Simulation summary

1. Ba3UZr2O9 (P-3m1): r2SCAN+U E_hull 20 meV per atom, mass per unit volume 6.84 g/cm3
2. Na3ScPu2Se6 (C2/m): r2SCAN+rVV10 E_hull 10 meV per atom, cohesive energy (E_coh) 4.38 eV atom⁻¹, mass per unit volume 5.92 g/cm3, spin-orbit-corrected formation energy per atom -1.768 eV atom⁻¹
3. EuCuScTe3 (Cmcm): r2SCAN+rVV10 E_hull 0.0 meV per atom, cohesive energy (E_coh) 4.33 eV atom⁻¹, mass per unit volume 6.65 g/cm3, spin-orbit-corrected formation energy per atom -1.278 eV atom⁻¹
4. Fe2F5·2H2O (C2/c): r2SCAN+U E_hull 1 meV per atom, mass per unit volume 2.99 g/cm3 [measured: Fe2F5(H2O)2 (Imma): density = 2.94 g/cm³ (single crystal, measured density)]
5. K3PS4 (Pnma): r2SCAN+rVV10 E_hull 0.0 meV per atom, cohesive energy (E_coh) 3.52 eV atom⁻¹, mass per unit volume 2.18 g/cm3
6. FrScCr2O8 (P-3): r2SCAN+U E_hull 0.0 meV per atom, mass per unit volume 3.72 g/cm3, spin-orbit-corrected formation energy per atom -2.302 eV atom⁻¹
7. Rb2AgCl7 (C2/m): r2SCAN+rVV10 E_hull 28 meV per atom, cohesive energy (E_coh) 2.60 eV atom⁻¹, mass per unit volume 3.03 g/cm3
8. Na6FeH8 (Fm-3m): DFT (r2SCAN) E_hull 49 meV per atom, cohesive energy (E_coh) 2.19 eV atom⁻¹, mass per unit volume 1.81 g/cm3